| crystal | symmetry | theory | entropy of lattice vibrations at 50 K [J/(mol K)] | entropy of lattice vibrations at 100 K [J/(mol K)] | entropy of lattice vibrations at 200 K [J/(mol K)] | entropy of lattice vibrations at 298 K [J/(mol K)] | entropy of lattice vibrations at 600 K [J/(mol K)] | entropy of lattice vibrations at 1000 K [J/(mol K)] |
|---|---|---|---|---|---|---|---|---|
| TeS | P1 | r2SCAN+rVV10 | 14.8 | 33.8 | 61.0 | 79.0 | 112.8 | 138.0 |
| Y$_{2}$AgZnAs$_{2}$O$_{2}$ | P$\bar{4}$m2 | r2SCAN | 36.0 | 96.0 | 192.0 | 260.0 | 391.2 | 491.2 |
| NH$_{4}$LiBeF$_{4}$ | Pna2$_{1}$ | r2SCAN | 15 | 50 | 117 | 173 | 297 | 406 |
| intermetallic MnCo$_{2}$ | P$\bar{3}$m1 | r2SCAN | 3.3 | 18.6 | 53.7 | 79.5 | 129.3 | 167.1 |